Calculations on Ba2RuZnO6 (space group Fm-3m) with r2SCAN (remark: not the ground state) yield a net moment of 2.0 μB/formula unit.

Calculations on LiAc2TaO6 (space group P21/c) with PBEsol yield a total spin moment of 0.00 μB/formula unit.

With PBE+U, we obtain for Na4NiFe2O6 (space group C2/m) a total magnetic moment of 0.00 μB/formula unit.

Calculations on BaB2O3F2 (space group P321) with HSE06 yield a total moment μ_tot of 0.00 μB per formula unit.

With r2SCAN, we obtain for BiBe2F7 (space group C2/m) a magnetic moment per formula unit of 0.00 μB.

With mBEEF, we obtain for BaMnPF (space group P4/nmm) (remark: other calculations of this phase find no net moment) a total magnetic moment of 4.89 μB/formula unit.

Calculations on Ni2TlP2 (space group I4/mmm) with r2SCAN yield a magnetic moment of 0.00 μB per formula unit.

With r2SCAN+rVV10, we obtain for Pb2GeTeSe2 (space group P3m1) a total magnetic moment per formula unit of 0.00 μB.

Calculations on Ag2BaHg2O4 (space group P4/nbm) with r2SCAN yield a total spin moment per formula unit of 0.00 μB.

Calculations on Mn2BrCl3 (space group P21) with r2SCAN+U+rVV10 yield a total spin moment of 0.00 μB/formula unit.

With PBE+U, we obtain for K2NiAs2O7 (space group P21212) (remark: another spin order may be lower) a magnetic moment of 2.00 μB/formula unit.

With PBE+U, we obtain for HfVS4 (space group P21/m) (remark: another spin order may be lower) a magnetic moment per formula unit of 1.00 μB.

With r2SCAN, we obtain for RaBiO2(BO3) (space group P-62c) a net moment per formula unit of 0.00 μB.

Calculations on Mo2SiO7 (space group P21/m) with r2SCAN+rVV10 yield a total spin moment of 0.00 μB per formula unit.

With HSE06, we obtain for Sc2CoIn (space group P4/mmm) (remark: doubtful) a total spin moment of 1.06 μB per formula unit.

Calculations on KNpTe2 (space group R-3m) with PBE yield a magnetic moment of 4.0 μB/formula unit.

With r2SCAN+rVV10, we obtain for ZrMnSi (space group Pnma) a magnetic moment of 0.00 μB/formula unit.

With vdW-DF, we obtain for KMoCl6 (space group R-3) (remark: another spin order may be lower) a magnetic moment per formula unit of 1.00 μB.

With r2SCAN, we obtain for Ra4CuAsS3 (space group P-3m1) a net moment per formula unit of 0.00 μB.

With r2SCAN, we obtain for Fe6H (space group P4/mmm) a magnetic moment of 15.59 μB per formula unit.

With rev-vdW-DF2, we obtain for mercury(I) oxide (Hg2O) (space group C2/c) a magnetic moment per formula unit of 0.00 μB.

Calculations on MnRh2Al4 (space group P4/mmm) with vdW-DF2 yield a magnetic moment of 0.00 μB/formula unit.

With r2SCAN, we obtain for Sc4SiN3 (space group P63/mmc) a magnetic moment per formula unit of 0.00 μB.

Calculations on Sc2Be3C3 (space group P63/mmc) with r2SCAN yield a magnetic moment per formula unit of 0.00 μB.

With LDA, we obtain for FeNiP (space group P-62m) (remark: other calculations of this phase find no net moment) a total moment μ_tot of 1.19 μB per formula unit.

Calculations on LiBa2TiO6 (space group Fm-3m) with WC (remark: doubtful: a missing or small moment may come from starting with too little spin, or none) yield a total moment μ_tot of 0.00 μB per formula unit.

Calculations on Co2NbIn (space group Fm-3m) with r2SCAN yield a total magnetic moment per formula unit of 2.0 μB.

Calculations on HfRuCrN3 (space group I4mm) with LDA (remark: another spin order may be lower) yield a total magnetic moment of 2.38 μB per formula unit.

With r2SCAN, we obtain for LaYGe (space group I4/mmm) a net moment per formula unit of 0.95 μB.

Calculations on Li2Mo4O4(OH)N3 (space group C2/m) with r2SCANh yield a total magnetic moment of 0.00 μB per formula unit.

With r2SCAN, we obtain for Sm2Cu2Cd (space group P4/mbm) (remark: 4f moments left out) a total magnetic moment per formula unit of 0.00 μB.

Calculations on Ti5CrIn2 (space group I4/mcm) with r2SCAN yield a magnetic moment per formula unit of 1.5 μB.